Computed values

GW (G0W0 from PBE) gives wurtzite ZnSe (P63mc) a computed minimum vertical band gap of 2.348 eV. In the lab, it shows a band gap of 2.8 eV (wurtzite, 300 K, direct). r2SCAN meta-GGA gives MnO$_2$ (Pbcn) a mass density of 5.33 g cm⁻³, a formation energy ΔE$_{cp}$ relative to the most competing phases of 15 meV per atom and an atomization energy per atom of 4.96 eV atom⁻¹. As measured, MnO2 (phase not stated) has a density of 5.118 g/cm³ (298 K) and a cohesive energy of 1299.1 kJ/mol (enthalpy of atomisation at 298 K). r2SCAN meta-GGA gives RaHfF6 (Fm-3m) an ion-clamped dielectric constant (r²SCAN) of 1.81. r2SCAN meta-GGA gives gray tin (Sn) (biaxially strained by -1% in the (001) plane) an average DOS within approximately ±0.2 eV of the Fermi level of 0.028 states/eV per atom, an elastic strain energy of 1.556 meV per atom and a half-trace of the in-plane stress tensor (compression negative) of -0.464 GPa. PBEsol+DMFT at 600 K with a fixed double counting gives BeMn$_2$ (I4/mcm) (double counting: fixed, kelvin: 600) a minimum of the magnetic-ion character at the VBM and at the CBM (DMFT, 0 if gapless or if the gap is set by a wide band) of 0.0 %. r2SCAN meta-GGA gives YAuSi (P63/mmc) a shear modulus G of 52.4 GPa and a Young's modulus of 135 GPa. PET-OMAD-S (machine-learned potential) predicts that Al$_3$Rh (Pm$\bar{3}$m) has a minimum optical phonon frequency ω$_{min}$ at the Γ point (imaginary modes negative) of 130.1 cm⁻¹. r2SCAN predicts that WS2, doped with 10^18 cm⁻³ Ta and 10^19.3 cm⁻³ Cl, grown at 650 °C with anion share 0.3 has a common logarithm of the number of holes per cubic centimeter of 0.6819 and a dopant supersaturation of 0.972 eV. r2SCAN meta-GGA gives Co$_4$KO$_8$ (I4/m) a spin polarization of the current (negative for minority spin) of 0.0 %. GGA-PBEsol gives tetragonal YC$_2$ (I4/mmm) (sheared by +2.25% between the [001] and [100] axes) a minimum optical phonon frequency ω$_{min}$ at the Γ point (imaginary modes negative) of 340.0 cm⁻¹. GGA-PBE gives AgLi$_5$O$_3$ (R$\bar{3}$m) a computed bandgap of 0.00 eV. PET-MAD-S 1.6+D3(BJ) (machine-learned potential) gives a two-dimensional (2D) nanosheet of SnF$_4$ (I4/mmm) (2-layer stack) a cleaving energy of 0.51 J/m2.